Calculated properties

| Crystal | Symmetry | System | Theory | Remark | Result |
|---|---|---|---|---|---|
| Na3Ba(O2)4 | I4/mmm, #139 | - | r²SCAN | - | m(O) 0.27 μ_B |
| Ag5Te4 | I4/m, #87 | - | r²SCAN | - | L* (CIELAB colour) 68; a* coordinate in CIELAB color space -6; color parameter b* 4; C*_ab 7 |
| AgGa2AsSe2 | I-4m2, #119 | - | perturbation theory (r²SCAN) | - | high-frequency dielectric constant used as input to AMSET 9.4 |
| Na6Cl5F | C2/m, #12 | - | r²SCAN | - | electron effective mass 0.45 mₑ |
| Sc6HfZr5 | C2/m | - | r²SCAN | - | reflectivity at 450 nm 50 %; reflectivity at 550 nm 51 %; reflectivity at 633 nm 59 %; reflectivity at 650 nm 60 % |
| TiTaGe | P31m, #157 | neutral vacancy on the Ta sublattice (V_{Ta}), 27-atom host supercell | sX-LDA | - | electronic density of states near the Fermi level (within about 0.4 eV) 0.438 states/eV per atom |
| Zn2SnGeAs4 | I-4, #82 | (100) surface plane, t_film = 5.7 Å | HSEsol | doubtful: it includes the strain energy of another functional's geometry | γ_surf 0.81 J/m2 |
| Sc2Cr2GeO11 | R-3, #148 | - | HSE | - | theoretical band gap 3.17 eV |
| Rb5AtCl4 | C2/m | - | r²SCAN+rVV10 | - | electron effective mass 0.40 mₑ |
| SrNi3Si2 | P6/mmm, #191 | - | HSE | - | electronic density of states near the Fermi level (within about 0.2 eV) 0.576 states/eV per atom |
| SnTe3O8 | Ia-3 | O vacancy, site 16c at 0.17 0.17 0.17 | HSE | further charges may be stable | (0/2+) charge transition level above the VBM 2.79 eV; (0/2+) charge transition level below the CBM 1.87 eV |
| Ti4Pd4Au | I4/mmm, #139 | - | r²SCAN | - | interband contribution to ε_2 at 3 eV 20; interband contribution to ε_2 at 5 eV 8.5 |
| ScCo6P4 | P-6m2, #187 | - | r²SCAN | - | Drude plasma frequency 0.39 eV; v_F,rms 1.35 ×10⁵ m/s; ρ_0λ product 460 ×10⁻¹⁶ Ω m²; smallest principal plasma frequency 0.31 eV; maximum plasma frequency 0.43 eV; resistivity × MFP along the best axis 380 ×10⁻¹⁶ Ω m² |
| HfZr3O8 | I-42m, #121 | +1.5% isotropic strain within the (100) plane | DD-RSH-CAM | - | theoretical min. direct gap 6.763 eV; median optical transition energy E_med 10.94 eV |
| Mn2Cu | Fddd, #70 | - | r²SCAN | - | volumetric mass density 7.13 g/cm^3; energy relative to competing phases 98 meV atom⁻¹; cohesive energy of the solid 3.47 eV per atom; DOS(E_F) 0.23 per eV per atom |
| protoenstatite (magnesium metasilicate) | - | holes | HSE06 + SOC | - | Seebeck coefficient (1e+18 cm⁻³ doping, 900 K) 785 μV K⁻¹; Seebeck coefficient (1e+19 cm⁻³ doping, 900 K) 587 μV K⁻¹; Seebeck coefficient (1e+20 cm⁻³ doping, 900 K) 388 μV K⁻¹; Seebeck coefficient (1e+21 cm⁻³ doping, 900 K) 189 μV K⁻¹ |